Calculated properties

At the SevenNet-0 (machine-learned potential) level, ordered Cu$_2$Si$_{0.5}$Ge$_{0.5}$Te$_3$ in Cm shows a conventional cell volume (24 atoms) of 649.7 Å³.
According to r2SCAN meta-GGA, PmZnSbO in P4/nmm has a conventional cell volume of 163.8 Å³ and a number of formula units Z of 2.
At the PET-MAD-S 1.6 (machine-learned potential) level, WC-type TaC shows a conventional cell volume (Z = 1) of 23.11 Å³ and a volume per atom of 11.55 Å³.
At the r²SCAN+U level, Tl2CoI4 in P21 shows a conventional cell volume of 574.8 Å³, a number of atoms in the cell of 14 and a volume per atom of 41.06 Å³.
According to r2SCAN meta-GGA, Ba2Pt3SnO12 in Cm has a conventional cell volume of 515.5 Å³, a number of atoms in the cell of 36 and a volume per atom of 14.32 Å³.
At the r²SCAN+D4 level, (CNCl)(CCl$_4$) in P2$_1$/m shows a conventional cell volume of 404.6 Å³ and a number of formula units Z of 2.
At the r2SCAN meta-GGA level, Fe$_3$Co$_4$Al in P4/mmm shows a conventional cell volume of 91.52 Å³ and a number of atoms in the cell of 8.
According to DFT (PBEsol), Na4CdAs2 in R-3m has a conventional cell volume (hexagonal axes, Z = 3) of 588.5 Å³.
At the DFT-LDA level, TiIrCoNi in Pmmm shows a conventional cell volume (4 atoms) of 47.47 Å³.
According to DFT (PBEsol), La$_2$AlSi in Amm2 has a conventional cell volume of 210.8 Å³, a number of formula units Z of 2 and a volume per atom of 26.34 Å³.
According to HSE06 hybrid DFT, LiInGeO$_4$ in P4$_1$22 has a conventional cell volume of 313.9 Å³ and a number of atoms in the cell of 28.
At the rev-vdW-DF2 level, CsClF in I4/mmm shows a conventional cell volume of 340.4 Å³, a number of formula units Z of 4 and a volume per atom of 28.37 Å³.
According to MACE-MPA-0 (machine-learned potential), AgCo$_2$Sn in Pmm2 has a conventional cell volume (Z = 2) of 120.4 Å³.
According to r²SCAN+rVV10, ErHg$_2$Pb in P4/mmm has a conventional cell volume of 95.80 Å³ and a number of atoms in the cell of 4.
According to r²SCAN+rVV10, SnNbO$_3$F in Pna2$_1$ has a conventional cell volume of 339.4 Å³ and a number of formula units Z of 4.
According to DFT (PBEsol), Zn$_4$HfSiO$_8$ in I-4 has a conventional cell volume of 347.2 Å³ and a number of atoms in the cell of 28.
According to DFT (PBEsol), CaCN$_2$ in C2/m has a conventional cell volume (8 atoms) of 114.4 Å³.
According to RPBE, InP2N3 in Cm has a conventional cell volume (Z = 2) of 182.8 Å³.
According to r2SCAN meta-GGA, CaCdGe in P4/nmm has a conventional cell volume (Z = 2) of 142.8 Å³.
According to optB86b-vdW, HgHfCl$_4$ in C2/c has a conventional cell volume of 742.3 Å³ and a number of atoms in the cell of 24.
According to r2SCAN meta-GGA, Fe$_6$RhPt$_5$ in Immm has a conventional cell volume of 331.7 Å³, a number of formula units Z of 2 and a volume per atom of 13.82 Å³.
At the RPBE level, LuTaO4 in P-4m2 shows a conventional cell volume of 68.77 Å³ and a number of formula units Z of 1.
According to PET-OMat-S (machine-learned potential), ZrRuRhGa in F-43m has a conventional cell volume (16 atoms) of 250.7 Å³.
According to DFT (PBEsol), Y$_3$GeN in Pm-3m has a conventional cell volume of 101.1 Å³ and a number of formula units Z of 1.
At the r²SCAN+rVV10 level, GdSi in Pnma shows a conventional cell volume (Z = 4) of 176.6 Å³.
At the rev-vdW-DF2 level, Si$_2$AsP in R3m shows a conventional cell volume (hexagonal axes) of 260.9 Å³ and a number of formula units Z of 3.
At the r2SCAN meta-GGA level, LiLaMo$_2$O$_8$ in I-4 shows a conventional cell volume (24 atoms) of 321.6 Å³.
At the HSE06 hybrid DFT level, Ir2PbGa2 in P63/mmc shows a conventional cell volume (Z = 2) of 184.3 Å³ and a volume per atom of 18.43 Å³.
According to DFT-LDA, KCuSe in P63/mmc has a conventional cell volume (6 atoms) of 133.0 Å³.
According to r²SCAN+U, Ca$_8$Mo$_{15}$SbO$_{32}$ in C2 has a conventional cell volume of 1542 Å³, a number of formula units Z of 2 and a volume per atom of 13.77 Å³.
At the DFT (PBE) level, Ga$_2$GeTe in I-42d shows a conventional cell volume of 443.4 Å³ and a number of formula units Z of 4.
According to rev-vdW-DF2, ZrRuPtZn in Pmmm has a conventional cell volume (Z = 1) of 63.40 Å³ and a volume per atom of 15.85 Å³.